Computed values

We ran r²SCAN+rVV10 on SnGe2As3 [C2/m] (at 600 K) and found that its cubic forces at classical thermal displacements percent of harmonic is 22, its four phonon percent of heat carrying phonons scattering is 13 and its tunnelling percent of conductivity is 1.

We ran DFT-r2SCAN on Ba₂O₅W [Pnma] (at 300 K) and found that its cubic forces at classical thermal displacements percent of harmonic is 17, its four phonon percent of heat carrying phonons scattering is 10 and its tunnelling percent of conductivity is 31.

When CrGeO₅Y [Pbam] (at 600 K) is calculated with r²SCAN+U, the cubic forces at classical thermal displacements percent of harmonic is 19, the four phonon percent of heat carrying phonons scattering is 9 and the tunnelling percent of conductivity is 21.

When BKNa₂O₃ [Pmmn] (at 300 K) is calculated with DFT-r2SCAN, the cubic forces at classical thermal displacements percent of harmonic is 16.

When BaCrFSe₂ [P2₁/m] (at 300 K) is calculated with DFT-r2SCAN, the cubic forces at classical thermal displacements percent of harmonic is 19, the four phonon percent of heat carrying phonons scattering is 10 and the tunnelling percent of conductivity is 4.

When AgCo5S8 [F-43m] (at 300 K) is calculated with DFT-r2SCAN, the cubic forces at classical thermal displacements percent of harmonic is 16, the four phonon percent of heat carrying phonons scattering is 5 and the tunnelling percent of conductivity is 1.

We ran r²SCAN+U on FeGaO₅Sr₂ [Cmc2₁] (at 300 K) and found that its cubic forces at classical thermal displacements percent of harmonic is 17, its four phonon percent of heat carrying phonons scattering is 12 and its tunnelling percent of conductivity is 18.

When B₂CaO₄ [Pbcn] (at 300 K) is calculated with DFT-r2SCAN, the cubic forces at classical thermal displacements percent of harmonic is 13.

When MgVO2 [R-3m] (at 600 K) is calculated with r²SCAN+U, the cubic forces at classical thermal displacements percent of harmonic is 20, the four phonon percent of heat carrying phonons scattering is 23 and the tunnelling percent of conductivity is 2.

We ran r²SCAN+rVV10 on Cd₂KP₂Rb [P3̄m1] (at 300 K) and found that its cubic forces at classical thermal displacements percent of harmonic is 22, its four phonon percent of heat carrying phonons scattering is 27 and its tunnelling percent of conductivity is 4.

We ran DFT-r2SCAN on O₆PtSbSr₂ [C2/m] (at 600 K) and found that its cubic forces at classical thermal displacements percent of harmonic is 22, its four phonon percent of heat carrying phonons scattering is 20 and its tunnelling percent of conductivity is 14.

We ran DFT-r2SCAN on SrSnTeO6 [P312] (at 600 K) and found that its cubic forces at classical thermal displacements percent of harmonic is 19, its four phonon percent of heat carrying phonons scattering is 9 and its tunnelling percent of conductivity is 6.

We ran r²SCAN+rVV10 on SSe₂Sr₃ [P3̄m1] (at 300 K) and found that its cubic forces at classical thermal displacements percent of harmonic is 18, its four phonon percent of heat carrying phonons scattering is 11 and its tunnelling percent of conductivity is 1.

We ran r²SCAN+rVV10 on O₇P₂Te [P1̄] (at 600 K) and found that its cubic forces at classical thermal displacements percent of harmonic is 18, its four phonon percent of heat carrying phonons scattering is 31 and its tunnelling percent of conductivity is 44.

We ran r²SCAN+U on Cr₂F₈Mn [I4̄2m] (at 300 K) and found that its cubic forces at classical thermal displacements percent of harmonic is 17, its four phonon percent of heat carrying phonons scattering is 12 and its tunnelling percent of conductivity is 10.

We ran DFT-r2SCAN on Y3Mg2VS8 [R-3m] (at 600 K) and found that its cubic forces at classical thermal displacements percent of harmonic is 27, its four phonon percent of heat carrying phonons scattering is 13 and its tunnelling percent of conductivity is 13.